Simulation summary

DFT (LDA) run on Ag3SnF7 (space group Cm, #8) finished: unit-cell volume = 283.9 Å³, number of formula units Z = 2, volume per atom = 12.90 Å³
DFT-PBEsol run on SrTiRu6Si4 (space group P6/mmm) finished: unit-cell volume = 187.6 Å³, number of atoms in the cell = 12
DFT-r2SCAN run on Mo2Ni21B6 (space group Fm-3m, #225) finished: unit-cell volume (Z = 4) = 1122 Å³, volume per atom = 9.670 Å³
DFT-PBEsol run on WSiGe (space group P3212, #153) finished: unit-cell volume = 126.9 Å³, number of formula units Z = 3
DFT-r2SCAN run on Sc2S (space group P63mc) finished: unit-cell volume (Z = 2) = 124.2 Å³, volume per atom = 20.70 Å³
DFT-r2SCAN run on β-gallium(III) selenide finished: unit-cell volume = 502.9 Å³, number of atoms in the cell = 20
DFT-PBEsol run on NaCl-type barium telluride finished: unit-cell volume = 334.7 Å³, number of formula units Z = 4
DFT-r2SCAN run on ReAl (space group P4/nmm) finished: unit-cell volume = 56.44 Å³, number of atoms in the cell = 4, volume per atom = 14.11 Å³
DFT-HSE06 run on Rb2SeBr4 (space group I4/mmm, #139) finished: unit-cell volume = 559.2 Å³, number of formula units Z = 2
DFT-r2SCAN run on C3GeSi10 (space group R3m, #160) finished: unit-cell volume (hexagonal axes, Z = 3) = 672.0 Å³
DFT-r2SCAN run on KOsMoBr6 (space group P3m1, #156) finished: unit-cell volume (9 atoms) = 293.3 Å³
DFT-r2SCAN run on Ag3CuSe2 (space group R32, #155) finished: unit-cell volume (hexagonal axes, Z = 3) = 382.0 Å³